Calculated properties

Sr6HfO8 in Fm-3m by r²SCAN+rVV10 → cell volume V 1029 Å³, number of formula units Z 4
TiInSb in P4/nmm by r2SCAN → cell volume V 130.8 Å³, number of formula units Z 2
SnSi2 in P-3m1 by r2SCAN → cell volume V 145.9 Å³, number of formula units Z 2, volume per atom 24.31 Å³
MgSnF₆ in #149 by HSE06 → cell volume V (Z = 1) 102.5 Å³
BaZnO₂ in #152 by HSE06 → cell volume V 202.0 Å³, number of atoms in the cell 12
Nb₃Al₄ in #139 by PET-OMAD-S (machine-learned potential) → cell volume V (Z = 2) 233.3 Å³, volume per atom 16.67 Å³
LaZr2Sn in Cmcm by WC → cell volume V (16 atoms) 429.7 Å³, volume per atom 26.86 Å³
NbAs in #109 by r2SCAN → cell volume V (Z = 4) 140.7 Å³
HfZrSi₂As₂ in #99 by HSE06 → cell volume V (6 atoms) 106.5 Å³
CoPt in #51 by r2SCAN (remark: not the ground state) → cell volume V 53.76 Å³, number of atoms in the cell 4, volume per atom 13.44 Å³
TiW in #65 by PBE → cell volume V (Z = 2) 64.75 Å³
RaPd₂P₂ in #129 by r2SCAN → cell volume V (Z = 2) 217.6 Å³, volume per atom 21.76 Å³
BaCu₂O₄ in #88 by HSE06 → cell volume V 369.9 Å³, number of formula units Z 4
Pb₄ZnS₄Se in #8 by PBEsol → cell volume V 512.7 Å³, number of formula units Z 2
Sb₃Al₃PAs₅ in #156 by PET-OMat-S (machine-learned potential) → cell volume V (12 atoms) 347.4 Å³
Mg₃ZnSe₄ in #221 by LDA → cell volume V 153.0 Å³, number of formula units Z 1